Calculated properties

tetragonal RhIrScSi2 [I-4m2]; r2SCAN-L; unit cell volume (10 atoms) 156.4 Å³
Eu3(SeO3)2Cl2 [C2]; r2SCAN; conventional cell volume 477.4 Å³; number of formula units Z 2; volume per atom 18.36 Å³
orthorhombic In2HfY2 [Immm]; r2SCAN; unit cell volume 271.1 Å³; number of atoms in the cell 10; volume per atom 27.11 Å³
NaCuS2 [P4/nmm]; r2SCAN; unit cell volume (Z = 2) 157.6 Å³
tetragonal InHgAt4 [I-4]; r2SCAN+SOC; cell volume V 579.7 Å³; number of formula units Z 2
hexagonal Ta6CN5 [P-6m2]; r2SCAN; cell volume 130.5 Å³; number of formula units Z 1
trigonal GaIn2P2As [P3m1]; PBEsol; unit cell volume (Z = 1) 147.0 Å³
PdPtSn2S6 [Cm]; rev-vdW-DF2; unit cell volume (Z = 2) 468.6 Å³
hexagonal PbICl [P-62m]; r2SCAN+rVV10; unit cell volume (9 atoms) 266.6 Å³; volume per atom 29.62 Å³
triclinic YbS2 [P-1]; r2SCAN; unit cell volume 509.0 Å³; number of formula units Z 8
cubic AlCuAgSc [F-43m]; LDA; conventional cell volume 245.7 Å³; number of atoms in the cell 16; volume per atom 15.35 Å³
orthorhombic Au5Ni3 [Cmmm]; r2SCAN; volume of the unit cell (16 atoms) 240.2 Å³; volume per atom 15.01 Å³
hexagonal ZnMg5O6 [P-6m2]; PET-OMAD-S (machine-learned potential); volume of the unit cell (Z = 1) 133.7 Å³; volume per atom 11.14 Å³
cubic V6SiAs [F4132]; r2SCAN+rVV10; cell volume (Z = 8) 821.8 Å³
tetragonal NbMnSbO6 [P-421m]; r2SCAN+U; unit-cell volume 212.8 Å³; number of formula units Z 2; volume per atom 11.82 Å³
rhombohedral SnO2 [R32]; SevenNet-0+D3(BJ) (machine-learned potential); cell volume V (hexagonal axes, 27 atoms) 706.8 Å³
triclinic Rh2PtSe5 [P-1]; r2SCAN+rVV10; cell volume (Z = 8) 1227 Å³; volume per atom 19.17 Å³
orthorhombic CsGeB3O7 [Pna21]; LDA; volume of the conventional unit cell (48 atoms) 621.1 Å³; volume per atom 12.94 Å³
tetragonal W3Si2 [P4/mbm]; PBEsol; unit cell volume (10 atoms) 141.9 Å³; volume per atom 14.19 Å³
CaB2O4(I); r2SCAN+rVV10; unit-cell volume 302.7 Å³; number of atoms in the cell 28; volume per atom 10.81 Å³
orthorhombic WRu3O8 [Immm]; SevenNet-l3i5 (machine-learned potential); unit cell volume 268.8 Å³; number of atoms in the cell 24
tetragonal AlGe2Sb [I-42d]; HSE06; unit cell volume (Z = 4) 423.4 Å³
orthorhombic ZnCd3STeSe2 [Amm2]; Stillinger-Weber (force field); conventional cell volume 431.5 Å³; number of atoms in the cell 16
monoclinic TaSrBO5 [C2/c]; HSE06; volume of the unit cell 372.5 Å³; number of formula units Z 4